rock-salt SnTe (space group Fm-3m) by r2SCAN+rVV10 => unit cell volume (Z = 4) 255.3 Å³
ThOTe (space group P4/nmm) by HSE06+D3 => unit cell volume 123.6 Å³, number of atoms in the cell 6
trigonal Al4NAs2P (space group P3m1) by GFN1-xTB (tight binding) => unit cell volume (8 atoms) 154.2 Å³
tetragonal Mg4As2O (space group I4/mmm) by r2SCAN meta-GGA => unit cell volume 230.2 Å³, number of atoms in the cell 14, volume per atom 16.44 Å³
tetragonal BaPbTi2O6 (space group P4/mmm) by r2SCAN+rVV10 => unit cell volume 123.6 Å³, number of atoms in the cell 10, volume per atom 12.36 Å³
triclinic CsRbHOCl (space group P1) by DFT (PBEsol) => unit cell volume (5 atoms) 131.5 Å³
trigonal In3GaSb2 (space group P-3m1) by r2SCAN meta-GGA => unit cell volume 156.9 Å³, number of formula units Z 1
trigonal Ir2Pt2B (space group P3m1) by r2SCAN meta-GGA => unit cell volume (Z = 1) 66.15 Å³
CdSnN2 (space group Pna21) by r2SCAN meta-GGA => unit cell volume (16 atoms) 249.8 Å³, volume per atom 15.61 Å³
orthorhombic Ca2HfSnO6 (space group Amm2) by BLYP => unit cell volume (20 atoms) 291.5 Å³, volume per atom 14.58 Å³
tetragonal ZrPd15In4 (space group P4/mmm) by r2SCAN meta-GGA => unit cell volume (Z = 1) 320.0 Å³
Na3BN2 (space group C2/m) by r2SCAN+rVV10 => unit cell volume 162.6 Å³, number of atoms in the cell 12
tetragonal Co4Rh5Zn (space group P4/mmm) by DFT (PBEsol) => unit cell volume 123.1 Å³, number of atoms in the cell 10
NbRuSb half-Heusler by HSE06 hybrid DFT => unit cell volume 229.2 Å³, number of formula units Z 4, volume per atom 19.10 Å³
orthorhombic LaBiAl2O6 (space group Imm2) by r2SCAN meta-GGA => unit cell volume (Z = 2) 219.9 Å³
scheelite-type ScVO4 by DFT-LDA => unit cell volume (24 atoms) 239.3 Å³
orthorhombic AlBiO4 (space group Cmmm) by DFT-LDA => unit cell volume (Z = 2) 132.0 Å³
rhombohedral MgPO3 (space group R-3) by r2SCAN meta-GGA => unit cell volume (hexagonal axes, Z = 6) 282.0 Å³
rhombohedral AuLi7O4 (space group R-3m) by DFT (PBE) => unit cell volume (hexagonal axes, Z = 3) 462.8 Å³
rhombohedral CuHf4N3 (space group R-3m) by r2SCAN meta-GGA => unit cell volume (hexagonal axes) 316.1 Å³, number of formula units Z 3
orthorhombic BaMg5Cu2 (space group Immm) by r2SCAN meta-GGA => unit cell volume (Z = 2) 379.4 Å³
orthorhombic Hf2ZrN4 (space group Pnma) by HSE06 hybrid DFT => unit cell volume 340.5 Å³, number of atoms in the cell 28
MgNiSn (space group F-43m) by r2SCAN+rVV10 => unit cell volume (12 atoms) 220.7 Å³, volume per atom 18.39 Å³
tetragonal Co4NiGe10 (space group I4/mmm) by DFT (PBE) => unit cell volume 466.9 Å³, number of atoms in the cell 30
monoclinic MgZn5O6 (space group C2/m) by MACE-MPA-0 (machine-learned potential) => unit cell volume (24 atoms) 242.5 Å³, volume per atom 10.10 Å³
hexagonal Ba2CaF6 (space group P-62m) by r2SCAN meta-GGA => unit cell volume 140.5 Å³, number of formula units Z 1, volume per atom 15.61 Å³
HfSiO4 (space group Cmmm) by DFT-LDA => unit cell volume 118.9 Å³, number of formula units Z 2, volume per atom 9.911 Å³
FeB-type HfSi by HSE06 hybrid DFT => unit cell volume (8 atoms) 135.9 Å³
orthorhombic Pu2Al3Ge3 (space group Pmmm) by r2SCAN+rVV10 => unit cell volume (8 atoms) 149.4 Å³
rhombohedral RbHoS2 (space group R-3m) by SevenNet-l3i5 (machine-learned potential) (remark: not the ground state) => unit cell volume (hexagonal axes) 329.0 Å³, number of atoms in the cell 12
trigonal La3ZnIn2 (space group P-3m1) by MACE-MPA-0 (machine-learned potential) => unit cell volume (Z = 2) 355.8 Å³
tetragonal NaInS2 (space group I-42d) by r2SCAN meta-GGA => unit cell volume 424.3 Å³, number of atoms in the cell 16, volume per atom 26.52 Å³